- rhombohedral Hg1 Te7 Zn6 (space group #160): r²SCAN cell volume V (hexagonal axes, 42 atoms) 1239 Å³
- rhombohedral Ca3 Ge1 N3 (space group #148): r²SCAN cell volume (hexagonal axes, 42 atoms) 677.5 Å³
- tetragonal O4 Si1 Sn1 (space group #113): GGA-PBE unit-cell volume 122.2 Å³, number of formula units Z 2, volume per atom 10.18 Å³
- CsRb3Au2HCl (space group Pm): PET-OMat-S (machine-learned potential) unit cell volume 323.6 Å³, number of formula units Z 1